[DFT-r2SCAN] CuBi2GeO6 (space group C2/c): magnetic moment per formula unit = 0.00 μB
[DFT-r2SCAN] Sc24FeSe23S24 (space group P1): magnetic moment per formula unit = 2.00 μB